La2Au6Ge3 in P-62m by r²SCAN -> interband ε2 (0.5 eV) 82, interband ε2 (0.75 eV) 55, interband ε2 (1 eV) 35, interband ε2 (1.25 eV) 30, interband ε2 (1.5 eV) 21, interband ε2 (2 eV) 15
TiTa3Mo in Cm by r²SCAN -> interband ε2 (0.5 eV) 142, interband ε2 (0.75 eV) 78, interband ε2 (1 eV) 48, interband ε2 (1.25 eV) 28, interband ε2 (1.5 eV) 20, interband ε2 (2 eV) 17
gamma-titanium monohydride in P42/mmc by r²SCAN -> interband ε2 (3 eV) 15, interband ε2 (5 eV) 3.7
Co2ZnGa in P4/mmm by r²SCAN -> interband ε2 (3 eV) 11, interband ε2 (5 eV) 13
Zr6PdIn in I4/mmm by r²SCAN -> interband ε2 (3 eV) 12, interband ε2 (5 eV) 10
La2NiN3 in Immm by r²SCAN -> interband ε2 (0.5 eV) 6.9, interband ε2 (0.75 eV) 5.8, interband ε2 (1 eV) 6.9, interband ε2 (1.25 eV) 9.1, interband ε2 (1.5 eV) 7.2, interband ε2 (2 eV) 6.7
LaMg2InSn in I4mm by r²SCAN -> interband ε2 (3 eV) 14, interband ε2 (5 eV) 5.8
AcRuSiH in P4/nmm by r²SCAN -> interband ε2 (3 eV) 8.2, interband ε2 (5 eV) 7.2